formula & symmetry & case & method & result \\
\hline
CaMoO3 & Pnma & double counting: following, kelvin: 600 & PBEsol+DMFT at 600 K & magnetic-ion share of the DMFT DOS at the gap edge where that share is smaller (0 if gapless or if a wide band sets the gap) 0.0 %; electronic heat capacity coefficient by DMFT 15.5 mJ/(mol K²) \\
AgBiTe2 & Fd-3m & - & PBEsol, harmonic, at constant volume & harmonic C_v(298 K) from PBEsol 98.4 J/(mol K) \\
NaBa2O & I4/mcm, No. 140 & - & PET-MAD, harmonic, on a structure that the potential relaxed and DFT didn't & MLIP ratio of the top to the bottom of the first phonon gap (1 if gapless) 1.47; zero-point energy from a machine-learned potential 25.3 meV atom⁻¹; vibrational entropy at 298 K from a machine-learning potential 169.6 J/(mol K) \\
Cs2NaSbS4 & I-42m, No. 121 & - & a learned potential, harmonic, on a structure that the potential relaxed and DFT didn't & MLIP ratio of the top to the bottom of the first phonon gap (1 if gapless) 1.21; zero-point energy from a machine-learned potential 29.6 meV atom⁻¹; vibrational entropy at 298 K from a machine-learning potential 314.4 J/(mol K) \\